V2SiO4 in No. 227 was studied in r²SCAN+U, where its volume of the conventional unit cell (56 atoms) equals 559.4 Å³ and its volume per atom equals 9.990 Å³.

Within DFT-PBEsol, TlSbPBr in No. 160 is found to have a conventional cell volume (hexagonal axes) of 327.5 Å³ and a number of formula units Z of 3.

Mg2CaH6 in No. 123 was studied in DFT-r2SCAN, where its cell volume (9 atoms) equals 105.6 Å³.

Within DFT-PBEsol, beta-CuBr in P63mc is found to have a cell volume V (4 atoms) of 87.89 Å³.